{"compound": "Hg2SiF5", "space_group": "Cm", "method": "r2SCAN+rVV10", "mean Bader charge on mercury atoms [e]": 0.47, "mean Bader charge on silicon atoms [e]": 3.40, "mean Bader charge on fluorine atoms [e]": -0.87}
{"compound": "indium gallium antimonide (InGa6Sb7)", "space_group": "P1", "method": "r2SCANh", "theoretical widest gap in the density of states around E_F [eV]": 0.794, "theoretical energy separation between the highest filled and lowest empty states [eV]": 0.794}
{"compound": "intermetallic LiIr", "space_group": "P-6m2", "method": "DFT-r2SCAN", "Ir 5d projected DOS at the Fermi level (states/eV per Ir atom)": 0.97}
{"compound": "MgCu2SiSSe3", "space_group": "Cm", "system": "(010) surface, 4.0 Å film", "method": "DFT-PBEsol", "E_vac − E_CBM [eV]": 3.4}
{"compound": "lanthanum magnesium rhodium silicide (La2MgRh4Si3)", "space_group": "P-4m2", "method": "DFT-r2SCAN", "mean Bader atomic volume of lanthanum [Å^3]": 20.4, "mean Bader atomic volume of magnesium [Å^3]": 5.7, "mean Bader atomic volume of rhodium [Å^3]": 21.9, "mean Bader atomic volume of silicon [Å^3]": 15.4}
{"compound": "intermetallic Pd4GaSn", "space_group": "Pnma", "method": "DFT-r2SCAN", "Fermi-level density of states g(E_F) in the presence of SOC [per eV per atom]": 0.33}
{"compound": "Sr2Cu(SeO3)2Cl2", "space_group": "P21/c", "method": "r2SCAN+U", "energy above the convex hull [meV per atom]": 2, "mass density [g cm⁻³]": 4.42}
{"compound": "CdGaSbTe", "space_group": "R3m", "system": "for T = 600 K", "method": "r2SCAN+rVV10", "percentage ratio of third-order to harmonic forces under classical thermal sampling": 28, "% of heat-carrying phonon scattering from 4ph processes": 33, "percentage of lattice thermal conductivity from wave-like tunnelling": 3}
{"compound": "zirconium titanium nitride (ZrTi4N6)", "space_group": "Cmcm", "method": "DFT-r2SCAN", "shear modulus of elasticity [GPa]": 168, "modulus of elasticity [GPa]": 416, "negative ratio of transverse to axial strain": 0.24, "mass density [g cm⁻³]": 5.48, "bulk modulus of elasticity [GPa]": 260, "universal anisotropy index A^U": 0.19}
{"compound": "strontium manganese hafnium oxide (Sr2MnHfO6)", "space_group": "Fm-3m", "method": "r2SCAN+U", "linear pressure coefficient of E_g [meV/GPa]": 44.2, "theoretical band gap volume deformation potential [eV]": -8.10, "theoretical change in the smallest direct energy gap per unit volumetric strain [eV]": -8.10, "logarithmic volume derivative of the magnetic moment": 0.47, "bulk modulus of elasticity [GPa]": 183}
{"compound": "Cu2V2O7", "space_group": "P-1", "method": "DFT-r2SCAN", "F_vib(50 K) [meV per atom]": 72, "F_vib(100 K) [meV per atom]": 70, "F_vib(200 K) [meV per atom]": 60, "F_vib(298 K) [meV per atom]": 43, "F_vib(600 K) [meV per atom]": -44, "F_vib(1000 K) [meV per atom]": -214}
{"compound": "PBr7", "space_group": "Pnma", "method": "r2SCAN+rVV10", "hole eff. mass (b direction) [m_e]": 5.5, "hole eff. mass (c direction) [m_e]": 8.1, "hole effective mass along the a axis [m_e]": 10}